Formula & Space group & Functional & Result \\
\hline
tetraphosphorus trisulfide & Pnma & r²SCAN+rVV10 & ⟨V$_{Bader}$⟩(P) 22.2 Å3; ⟨V$_{Bader}$⟩(S) 27.2 Å3 \\
Co$_{2}$Te$_{2}$Y$_{5}$ & Cmcm & r²SCAN+rVV10 & ⟨V$_{Bader}$⟩(Y) 19.4 Å3; ⟨V$_{Bader}$⟩(Co) 24.4 Å3; ⟨V$_{Bader}$⟩(Te) 39.1 Å3 \\
HoSiTi & P4/nmm & r²SCAN & ⟨V$_{Bader}$⟩(Ho) 18.1 Å3; ⟨V$_{Bader}$⟩(Ti) 13.6 Å3; ⟨V$_{Bader}$⟩(Si) 29.2 Å3 \\
Mn$_{2}$Rh$_{9}$Zn & P4/mmm & r²SCAN & ⟨V$_{Bader}$⟩(Mn) 9.7 Å3; ⟨V$_{Bader}$⟩(Rh) 14.9 Å3; ⟨V$_{Bader}$⟩(Zn) 10.3 Å3 \\
AgCsS$_{3}$Th & Cmcm & r²SCAN+rVV10 & ⟨V$_{Bader}$⟩(Cs) 36.7 Å3; ⟨V$_{Bader}$⟩(Ag) 19.9 Å3; ⟨V$_{Bader}$⟩(Th) 20.7 Å3; ⟨V$_{Bader}$⟩(S) 30.9 Å3 \\
KPrS$_{4}$Si & P2$_{1}$ & r²SCAN+rVV10 & ⟨V$_{Bader}$⟩(K) 21.5 Å3; ⟨V$_{Bader}$⟩(Pr) 19.6 Å3; ⟨V$_{Bader}$⟩(Si) 5.4 Å3; ⟨V$_{Bader}$⟩(S) 32.4 Å3 \\
Ca4Sb3 & I-43d & r²SCAN+rVV10 & ⟨V$_{Bader}$⟩(Ca) 15.3 Å3; ⟨V$_{Bader}$⟩(Sb) 49.4 Å3 \\
CrMnRhSi & F$\bar{4}$3m & r²SCAN & ⟨V$_{Bader}$⟩(Cr) 10.8 Å3; ⟨V$_{Bader}$⟩(Mn) 10.2 Å3; ⟨V$_{Bader}$⟩(Rh) 16.8 Å3; ⟨V$_{Bader}$⟩(Si) 13.2 Å3 \\
CaNi2Cu4 & I4/mmm & r²SCAN & ⟨V$_{Bader}$⟩(Ca) 11.7 Å3; ⟨V$_{Bader}$⟩(Ni) 13.1 Å3; ⟨V$_{Bader}$⟩(Cu) 13.8 Å3 \\
LaSbTe & Pnma & r²SCAN+rVV10 & ⟨V$_{Bader}$⟩(La) 22.6 Å3; ⟨V$_{Bader}$⟩(Sb) 32.3 Å3; ⟨V$_{Bader}$⟩(Te) 38.9 Å3 \\
AgBaGdSSe$_{2}$ & Cmcm & r²SCAN+rVV10 & ⟨V$_{Bader}$⟩(Ag) 19.7 Å3; ⟨V$_{Bader}$⟩(Ba) 26.5 Å3; ⟨V$_{Bader}$⟩(Gd) 17.0 Å3; ⟨V$_{Bader}$⟩(Se) 33.0 Å3; ⟨V$_{Bader}$⟩(S) 26.1 Å3 \\
C$_{19}$H$_{17}$NS & P$\bar{1}$ & r²SCAN+rVV10 & ⟨V$_{Bader}$⟩(C) 10.8 Å3; ⟨V$_{Bader}$⟩(H) 6.1 Å3; ⟨V$_{Bader}$⟩(N) 16.5 Å3; ⟨V$_{Bader}$⟩(S) 22.6 Å3 \\
AuSrZn & C2/m & r²SCAN & ⟨V$_{Bader}$⟩(Sr) 19.5 Å3; ⟨V$_{Bader}$⟩(Au) 31.0 Å3; ⟨V$_{Bader}$⟩(Zn) 21.2 Å3 \\
GaRh$_{2}$Zn & P4/mmm & r²SCAN & ⟨V$_{Bader}$⟩(Rh) 16.1 Å3; ⟨V$_{Bader}$⟩(Zn) 10.2 Å3; ⟨V$_{Bader}$⟩(Ga) 10.9 Å3 \\
BaF$_{9}$Ni$_{2}$Rb$_{3}$ & P$\bar{3}$m1 & r²SCAN+U & ⟨V$_{Bader}$⟩(Rb) 24.7 Å3; ⟨V$_{Bader}$⟩(Ba) 24.6 Å3; ⟨V$_{Bader}$⟩(Ni) 8.9 Å3; ⟨V$_{Bader}$⟩(F) 14.9 Å3 \\
manganese selenophosphate & R$\bar{3}$ & r²SCAN+rVV10 & ⟨V$_{Bader}$⟩(Mn) 12.6 Å3; ⟨V$_{Bader}$⟩(P) 14.8 Å3; ⟨V$_{Bader}$⟩(Se) 29.8 Å3 \\